Computed values

r²SCAN+rVV10 predicts that CsRbSiSeS2 (C2/m) has a convex hull distance ΔE_hull of 0.0 meV/atom, a cohesion energy of 3.83 eV/atom and a mass density of 3.39 g cm⁻³.

r²SCAN+rVV10 predicts that monoclinic IrS4 (P2_1/c) has an imaginary dielectric function ε2 (interband only) at 0.5 eV of 21, an imaginary dielectric function ε2 (interband only) at 0.75 eV of 18, an imaginary dielectric function ε2 (interband only) at 1 eV of 7.5, an imaginary dielectric function ε2 (interband only) at 1.25 eV of 4.0, an imaginary dielectric function ε2 (interband only) at 1.5 eV of 3.6 and an imaginary dielectric function ε2 (interband only) at 2 eV of 5.0.

HSE06 gives rhombohedral Ga3AlBP5 (R3m) (-1.5% uniaxial strain along [11-20]) a calculated direct gap Eg,dir of 1.506 eV, a total energy per atom referenced to zero strain of 2.008 meV/atom and a uniaxial stress (+ tensile, − compressive) of -2.314 GPa.

r2SCAN gives CuAuTe3 (C2/c) a magnetization M of 0.00 μ_B/atom.

r²SCAN+rVV10 predicts that a (100) slab of tetragonal MnPdNiGa (I-4m2) (5.7 Å film) has a surface formation energy of 1.94 J m-2.

r²SCAN+rVV10 predicts that Sr3(BO3)2 (R-3c) has a mass density of 4.33 g cm⁻³, an E_compound − E_competing phases of -87 meV/atom and a cohesion energy of 6.38 eV/atom.

LAK gives cubic YScIrZn (F-43m) a formation energy of -0.72 eV/atom.

r²SCAN+rVV10 with HSE06 band edges gives Ba3V2O8(01-12) (R-3m) on a LaN(100) (Fm-3m) substrate a valence band offset ΔEv (positive if lower in LaN) of -4.13 eV and a conduction band offset ΔEc (positive if lower in LaN) of 0.565 eV.

HSE06 gives the O-B pair (O_{i}–B_{Ge}) in germanium (Ge) (remark: shallow levels aren't counted) a charge state stable across the entire band gap of -1 e.

r²SCAN+rVV10 gives orthorhombic NaSr2BiS4 (Imma) a mean atomic volume of 25.1 Å3/atom.

r²SCAN+U predicts that AgPb2Cu2V3O12 (I41/acd) (remark: the magnetic order is undecided) has a magnetization M of 0.10 μ_B/atom.

r²SCAN + SOC predicts that rhombohedral Ba2NF (R-3m) (remark: The undoped crystal's own electrons and holes change the coefficient by 10 μV/K or more up to 10¹⁹ per cm³ at 900 K, and the second set's often at heavier doping and lower temperature too. Those values, of which some even have their sign reversed, hang on the gap, and on giving electrons and holes the same relaxation time. r2SCAN usually makes a gap too narrow. HSE06 gives these bands a gap of 1.89 eV) has a 900 K conductivity-to-relaxation-time ratio (undoped) of 0.024 ×10¹⁸ per Ω m s.

r²SCAN+rVV10 predicts that trigonal Pb3As2Se6 (P-3) has a NN As–Se separation of 2.41 angstrom and a NN Pb–Se separation of 3.03 angstrom.

HSE06 + SOC gives holes in TlAlSe2 (I4/mcm) a largest ratio of power factor to scattering time at 300 K of 8.6 ×10¹⁰ W/(m K² s), a largest ratio of power factor to scattering time at 600 K of 18 ×10¹⁰ W/(m K² s) and a largest ratio of power factor to scattering time at 900 K of 27 ×10¹⁰ W/(m K² s).

r²SCAN+rVV10 gives UOIBr2 (C2/m) an O-site Vzz of -0.64 ×10²¹ V/m², an electric field gradient asymmetry η at the oxygen nucleus of 0.83, a magnitude of the O quadrupole coupling constant of 0.394 MHz, a maximum oxygen nuclear quadrupole resonance (NQR) frequency of 0.107 MHz, an I-site Vzz of 19.9 ×10²¹ V/m² and an electric field gradient asymmetry η at the iodine nucleus of 0.25.

r2SCAN predicts that cubic W2Ru6B (Fm-3m) has a single-crystal elastic constant C11 of 528 GPa, a single-crystal elastic constant C12 of 219 GPa and a single-crystal elastic constant C44 of 199 GPa.